Computed values

Ag2ZnSe4 (I41/a), on the lattice of Ag2CdSe4 by DFT-PBEsol (remark: without LO-TO splitting) → ω_max(Γ) 227 1/cm
Sr4CaS5 (I4/mmm), electrons by HSE06 + SOC → maximum power factor per unit relaxation time (PF/τ) at 300 K 10 ×10¹⁰ W/(m K² s), maximum power factor per unit relaxation time (PF/τ) at 600 K 24 ×10¹⁰ W/(m K² s), maximum power factor per unit relaxation time (PF/τ) at 900 K 43 ×10¹⁰ W/(m K² s)
LaNi₄Rh (Cmmm, orthorhombic) by DFT (r2SCAN) → electronic DOS at the Fermi energy 0.77 per eV per atom
LaFe₂Al (Pmma, orthorhombic) by DFT (r2SCAN) → average Bader charge of La 1.23 e, average Bader charge of Fe -0.58 e, average Bader charge of Al -0.07 e
YNbCo₄B₄ (P4/mmm, tetragonal) by DFT (r2SCAN) → interband contribution to ε2 at 0.5 eV 41, interband contribution to ε2 at 0.75 eV 35, interband contribution to ε2 at 1 eV 30, interband contribution to ε2 at 1.25 eV 23, interband contribution to ε2 at 1.5 eV 22, interband contribution to ε2 at 2 eV 19
CuF₃ (C2/m, monoclinic), (001) plane strained biaxially by -2.4% by HSE06+D3(BJ) (remark: without LO-TO splitting) → ω_max(Γ) 542 1/cm
ZrSb₂O₆F₂ (P-3m1, trigonal) by rVV10 (remark: without LO-TO splitting) → ω_max(Γ) 868 1/cm
CaIr₃B₂ (P6/mmm, hexagonal) by DFT (r2SCAN) → modulus of elasticity in shear 141 GPa, elastic modulus 355 GPa
FeCoNi₂ (P4/mmm, tetragonal) by DFT (r2SCAN) → bulk modulus B0 210 GPa
Ba₂Co(AsO₄)₂ (P-1, triclinic) by r2SCAN+U → average on-site force constant of Ba 89 N/m, average on-site force constant of Co 186 N/m, average on-site force constant of As 787 N/m, average on-site force constant of O 238 N/m
NaIn₂NpBr₆ (R3, rhombohedral) by r2SCAN+U → formation energy relative to the convex hull 37 meV/atom, crystallographic density Dx 4.43 g/cm3
UO₂Cl₂ (R-3m, rhombohedral) by r2SCAN+D3(BJ) → crystallographic density Dx 5.778 g/cm3, average nearest-neighbor distance 2.208 Å, cell length a 4.950 Å, cell length c 13.85 Å, average of the 6 shortest interatomic distances from the Cl site 2.969 Å [measured: UO2Cl2 (Pnma): density = 5.28 g/cm³]